At the PET-OMAD-S (machine-learned potential) level, Cs2InAlCl6 (Fm-3m) shows a unit-cell volume of 1190 Å³ and a number of formula units Z of 4.
According to GFN1-xTB (tight binding), SnSi2Ge3 (Cm) has a unit cell volume (12 atoms) of 294.0 Å³ and a volume per atom of 24.50 Å³.
According to r2SCAN+U, Ni16SnSi15O48 (P1) has a cell volume V of 873.6 Å³ and a number of atoms in the cell of 80.
At the vdW-DF-cx level, Mn2FeSn (P4/mmm) shows a cell volume V (4 atoms) of 53.40 Å³.
According to r2SCAN meta-GGA, Fe5CoPt4 (Pmmm) has a cell volume (Z = 1) of 134.9 Å³ and a volume per atom of 13.49 Å³.
At the r2SCAN meta-GGA level, Ni4Zn (R-3m) shows a cell volume V (hexagonal axes, Z = 3) of 164.3 Å³ and a volume per atom of 10.96 Å³.
According to DFT (PBEsol), Rb2Li2SeTe (P4mm) has a unit cell volume of 171.7 Å³, a number of formula units Z of 1 and a volume per atom of 28.61 Å³.
According to GFN1-xTB (tight binding), Ge (I4/mmm) has a volume of the unit cell (2 atoms) of 36.84 Å³.
According to r2SCAN+rVV10, Ba3VSe5 (P-3c1) has a cell volume of 1488 Å³ and a number of atoms in the cell of 54.
At the r2SCAN meta-GGA level, AuAsTeO6 (C2) shows a volume of the unit cell of 260.3 Å³, a number of atoms in the cell of 18 and a volume per atom of 14.46 Å³.
According to HSEsol, PbMg8Hg3Se12 (P1) has a conventional cell volume of 656.4 Å³ and a number of formula units Z of 1.
According to r2SCAN meta-GGA, α′-Eu2SiO4 has a unit-cell volume of 384.4 Å³, a number of atoms in the cell of 28 and a volume per atom of 13.73 Å³.
At the PET-OMat-S (machine-learned potential) level, Mg2Cd2SSe2Te (Amm2) shows a unit cell volume of 464.5 Å³ and a number of formula units Z of 2.
At the r2SCAN meta-GGA level, Zr3N2 (R-3c) shows a volume of the conventional unit cell (hexagonal axes, 30 atoms) of 433.8 Å³.
At the optB86b-vdW level, CsIrO2 (P-3m1) shows a volume of the conventional unit cell (4 atoms) of 62.46 Å³.
At the PET-OMAD-S (machine-learned potential) level, YAl3C3 (P63/mmc) shows a cell volume V (14 atoms) of 173.5 Å³ and a volume per atom of 12.39 Å³.